Computed values

r2SCAN gives the (111) cubic Cs2AgRhCl6 surface (Fm-3m, #225) (remark: may be polar) a γ_surf of 0.36 J/m².